Simulation summary

r²SCAN run on tetragonal Ba2O6TaTh (I4/m, #87), neutral Vac_O, O-rich chemical potentials finished: E_form = 6.3 eV
HSE run on monoclinic Ga8In2P5Sb5 (Cm, #8), neutral Vac_Ga (site 8 of 8), pure-element reservoirs, 40-atom supercell finished: E_form = 1.8 eV
r²SCAN run on tetragonal Pt3Si4Sr2Zn (P-4m2, #115), neutral Vac_Zn, Zn-rich chemical potentials finished: E_form = 1.0 eV
r2SCAN+D3(BJ) run on tetragonal Pt2RhZn4 (I4/mmm, #139), neutral Vac_Zn, pure-element reservoirs, 28-atom supercell finished: E_form = 2.0 eV
HSE run on tetragonal ScSn2Zr3 (P-4m2, #115), neutral Vac_Sn, pure-element reservoirs, 24-atom supercell (remark: doubtful: it includes the strain energy of another functional's geometry) finished: E_form = 4.2 eV
HSE run on rhombohedral Ag2Al3Cu2 (R3m, #160), neutral Vac_Al (next to 6 Al and 6 Cu), pure-element reservoirs, 28-atom supercell (remark: doubtful: it includes the strain energy of another functional's geometry) finished: E_form = 1.4 eV
PET-OMat-S (machine-learned potential) run on orthorhombic Ge2ScY (Pmc2_1, #26), neutral Vac_Ge (next to 2 Ge, 4 Sc and 3 Y), pure-element reservoirs, 32-atom supercell finished: E_form = 2.2 eV
GGA-PBEsol run on cubic La3OZr (Pm-3m, #221), neutral Vac_Zr, pure-element reservoirs, 40-atom supercell finished: E_form = 0.5 eV
HSE run on cubic InSc7 (Fm-3m, #225), neutral Vac_Sc (next to 12 Sc), Sc-rich case, periodic cell with 32 atoms (remark: doubtful: it includes the strain energy of another functional's geometry) finished: E_form = 2.4 eV
r2SCAN+D3(BJ)+SOC run on cubic Ga2LaSc (Fm-3m, #225), neutral Sc_La, pure-element reservoirs, 32-atom supercell (remark: doubtful: it includes the strain energy of another functional's geometry) finished: E_form = 0.3 eV
r2SCAN+rVV10 run on tetragonal Fe2Ge3 (P-4c2, #116), neutral Vac_Fe (site 2 of 3), Ge-rich case, periodic cell with 40 atoms (remark: doubtful: it includes the strain energy of another functional's geometry) finished: E_form = 1.6 eV
OFR2 run on tetragonal Al4Ta2Zr (I4/mmm, #139), neutral Vac_Ta, pure-element reservoirs, 28-atom supercell (remark: doubtful: it includes the strain energy of another functional's geometry) finished: E_form = 2.6 eV
MACE-MPA-0 (machine-learned potential) run on orthorhombic CN4Zr5 (Immm, #71), neutral Vac_Zr (site 3 of 3), pure-element reservoirs, 30-atom supercell finished: E_form = 4.3 eV
MACE-MPA-0 (machine-learned potential) run on TaIrO4 (C2/m), neutral Ir-on-Ta antisite, 48-atom cell, from the pure elements finished: E_form = 7.9 eV
r2SCAN+rVV10 run on orthorhombic Cs2Pd3S4 (Fmmm, #69), neutral Vac_Pd, Pd-rich chemical potentials finished: E_form = 2.6 eV
HSE run on Ga3AlAs2Sb2 (C2), neutral Al-on-Sb antisite, 48-atom cell, from the pure elements (remark: doubtful) finished: E_form = 2.3 eV
r²SCAN run on orthorhombic N3Nb2 (Pnma, #62), neutral Vac_N, N-rich chemical potentials finished: E_form = 0.7 eV
GGA-PBEsol run on rhombohedral S4Te3Zn7 (R3m, #160), neutral Cu_i, pure-element reservoirs, 42-atom supercell finished: E_form = 2.1 eV
r²SCAN run on YAlGe2O7 (C2), neutral Ge vacancy, 33-atom cell, from the pure elements finished: E_form = 11.1 eV
r²SCAN run on HfPtSi2 (Pmn21), neutral Hf-on-Pt antisite, 32-atom cell, from the pure elements (remark: doubtful: a reported test of magnetic order or of stability may not show what is said of it) finished: E_form = 1.0 eV
GGA-PBEsol run on tetragonal LaMnNP (P4/nmm, #129), neutral Vac_La, pure-element reservoirs, 32-atom supercell finished: E_form = 4.7 eV
r²SCAN run on rhombohedral Mg2O6SbSc (R3, #146), neutral Vac_Sc, pure-element reservoirs, 40-atom supercell finished: E_form = 14.4 eV
GGA-PBEsol run on tetragonal LaMn2O7Sr2 (I4mm, #107), neutral Vac_La, pure-element reservoirs, 48-atom supercell (remark: doubtful: two programs disagree under PBEsol) finished: E_form = 7.1 eV
r²SCAN run on YMgPd (P-62m), neutral Mg vacancy, Mg-rich finished: E_form = 1.4 eV